Within r²SCAN, La2Ir12P7 (P-6) is found to have a density of states at the Fermi level with spin-orbit coupling of 0.49 per eV per atom and a cohesion energy calculated with SO coupling of 5.80 eV per atom.